DFT results

1. Ca2HfNbAs4 in P2/m: r2SCAN hafnium 5d occupation number per atom 2.9, niobium 4d occupation number per atom 4.0, occupied Nb 4d band center relative to the Fermi level -2.97 eV, arsenic 4s occupation number per atom 1.6, occupied As 4s band center relative to the Fermi level -11.02 eV, arsenic 4p occupation number per atom 4.2
2. LiBiNpS4 in Imma: r²SCAN+rVV10 sulfur 3p occupation number per atom 4.6, normalized first moment of the occupied S 3p projected density of states about the VBM -2.48 eV
3. B20 RuGe in P213: r2SCAN ruthenium 4d occupation number per atom 7.4, normalized first moment of the occupied Ru 4d projected density of states about the VBM -2.81 eV, germanium 4s occupation number per atom 1.3, normalized first moment of the occupied Ge 4s projected density of states about the VBM -9.49 eV, germanium 4p occupation number per atom 2.6, normalized first moment of the occupied Ge 4p projected density of states about the VBM -4.41 eV
4. FrAsO2 in Pbcm: r2SCAN arsenic 4s occupation number per atom 1.3, normalized first moment of the occupied As 4s projected density of states about the VBM -6.87 eV, arsenic 4p occupation number per atom 1.8, normalized first moment of the occupied As 4p projected density of states about the VBM -3.32 eV, oxygen 2p occupation number per atom 5.0, normalized first moment of the occupied O 2p projected density of states about the VBM -2.39 eV
5. C$_{16}$H$_{10}$CuN$_{12}$ in P$\bar{1}$: r²SCAN+rVV10 copper 3d occupation number per atom 9.2, normalized first moment of the occupied Cu 3d projected density of states about the VBM -2.13 eV, carbon 2p occupation number per atom 2.5, normalized first moment of the occupied C 2p projected density of states about the VBM -5.02 eV, nitrogen 2p occupation number per atom 3.6, normalized first moment of the occupied N 2p projected density of states about the VBM -4.11 eV
6. Ga$_{2}$CuPtLa in P4/nmm: r2SCAN copper 3d occupation number per atom 9.7, occupied Cu 3d band center relative to the Fermi level -3.19 eV, gallium 4s occupation number per atom 1.2, occupied Ga 4s band center relative to the Fermi level -6.53 eV, gallium 4p occupation number per atom 2.3, occupied Ga 4p band center relative to the Fermi level -2.78 eV
7. AlGeI in Cmcm: r²SCAN+rVV10 aluminum 3p occupation number per atom 1.7, germanium 4s occupation number per atom 1.3, normalized first moment of the occupied Ge 4s projected density of states about the VBM -8.99 eV, germanium 4p occupation number per atom 2.9, normalized first moment of the occupied Ge 4p projected density of states about the VBM -3.02 eV, iodine 5p occupation number per atom 5.2
8. InLiCs$_{2}$As$_{2}$ in Ibam: r²SCAN+rVV10 cesium 5p occupation number per atom 5.9, normalized first moment of the occupied Cs 5p projected density of states about the VBM -9.54 eV, indium 5s occupation number per atom 1.0, normalized first moment of the occupied In 5s projected density of states about the VBM -5.55 eV, indium 5p occupation number per atom 1.8, arsenic 4s occupation number per atom 1.7